Q: What does SevenNet-0 (machine-learned potential) give for Sc2Mn2NiRh3 (Fmmm)?
A: The unit cell volume is 491.6 Å³, the number of formula units Z is 4 and the volume per atom is 15.36 Å³.

Q: What does r²SCAN give for Ti5Al6 (Cmmm)?
A: The cell volume is 357.2 Å³ and the number of atoms in the cell is 22.

Q: What does rSCAN give for CoTc (P4/mmm)?
A: The conventional cell volume is 24.01 Å³ and the number of formula units Z is 1.

Q: What does r²SCAN give for Pd5Te4 (Pmm2)?
A: The volume of the conventional unit cell is 207.3 Å³ and the number of formula units Z is 1.

Q: What does r2SCAN+rVV10 give for BaAg2HfS4 (I222)?
A: The unit-cell volume is 394.2 Å³ and the number of formula units Z is 2.

Task: estimate the LAK result for Gd2SbO2 (I4/mmm).
Answer: cell volume V (Z = 2) 209.8 Å³

Q: What does r²SCAN give for ScCo3B2 (P6/mmm)?
A: The volume of the conventional unit cell (Z = 1) is 60.54 Å³.

Q: What does r2SCAN+U give for CoP4O11 (cobalt ultraphosphate) (P21/c)?
A: The cell volume is 845.4 Å³ and the number of formula units Z is 4.